DFT results

We ran optPBE-vdW on Mg₂Ir₃Sb in No. 164 and found that its cell volume V (6 atoms) is 95.87 Å³. We ran r²SCAN on Ce₂Pt₃Si₅ in No. 72 and found that its cell volume V (40 atoms) is 707.2 Å³. When Ca₂Lu₂S₅ in No. 8 is calculated with r²SCAN+rVV10, the cell volume is 817.2 Å³, the number of atoms in the cell is 36 and the volume per atom is 22.70 Å³. We ran r²SCAN on BaSnWO₆ in No. 149 and found that its unit-cell volume (Z = 1) is 141.8 Å³. We ran r²SCAN+rVV10 on Tl₅SrTiVS₈ in No. 4 and found that its cell volume V (32 atoms) is 858.9 Å³. We ran r²SCAN on Mn₂Pd₈As in No. 123 and found that its unit cell volume (Z = 1) is 168.4 Å³. When Cs2PtBi2 in Cmcm is calculated with PET-OMat-S (machine-learned potential), the cell volume (20 atoms) is 873.1 Å³. We ran PET-OMAD-S+D3(BJ) (machine-learned potential) on NaLiNb2O6 in R3 and found that its unit cell volume (hexagonal axes, 30 atoms) is 345.5 Å³. We ran GGA-PBE on CaMn₂Ge₂ in No. 139 and found that its volume of the unit cell is 175.3 Å³, its number of formula units Z is 2 and its volume per atom is 17.53 Å³. We ran r²SCAN on Ba2AuAs in Amm2 and found that its volume of the unit cell (Z = 2) is 268.6 Å³. We ran PET-OMAD-S (machine-learned potential) on TiTa₂W in No. 71 and found that its volume of the unit cell (Z = 2) is 134.4 Å³ and its volume per atom is 16.81 Å³. We ran GGA-PBEsol on MnCoPtNi in No. 25 and found that its unit cell volume is 49.04 Å³ and its number of atoms in the cell is 4. When RbN in No. 12 is calculated with r²SCAN+rVV10, the volume of the unit cell is 1138 Å³ and the number of atoms in the cell is 32. We ran GGA-PBE on SiCO₄ in No. 5 and found that its cell volume is 316.7 Å³ and its number of formula units Z is 4. We ran PET-OMat-S (machine-learned potential) on CuAl₆ in No. 12 and found that its volume of the conventional unit cell is 218.3 Å³, its number of formula units Z is 2 and its volume per atom is 15.59 Å³. When scheelite-type PrAsO₄ is calculated with MACE-MPA-0+D3(BJ) (machine-learned potential), the unit cell volume is 314.8 Å³ and the number of atoms in the cell is 24. When TiTe₄ in No. 124 is calculated with HSE, the unit cell volume is 294.4 Å³ and the number of atoms in the cell is 10. When CaMgIn in No. 139 is calculated with GGA-PBEsol, the cell volume V is 327.2 Å³ and the number of formula units Z is 4. When RbAgO₂ in No. 63 is calculated with MACE-MPA-0 (machine-learned potential), the unit cell volume is 351.9 Å³, the number of atoms in the cell is 16 and the volume per atom is 21.99 Å³. When Pt₃Pd₃GeSi₂ in No. 189 is calculated with PET-OMat-S (machine-learned potential), the unit cell volume is 136.5 Å³, the number of formula units Z is 1 and the volume per atom is 15.16 Å³. When Mg₃Sb₂ in No. 164 is calculated with GGA-PBEsol, the cell volume V (5 atoms) is 129.1 Å³. We ran r²SCAN+rVV10 on CsTaWO6 in Imma and found that its unit cell volume (Z = 4) is 556.6 Å³ and its volume per atom is 15.46 Å³. We ran r²SCAN on Y3Rh8Pt in R-3m and found that its unit-cell volume (hexagonal axes) is 620.3 Å³, its number of atoms in the cell is 36 and its volume per atom is 17.23 Å³. We ran r²SCAN on Zr₂Cu₂GeSi in No. 107 and found that its cell volume V (12 atoms) is 191.4 Å³.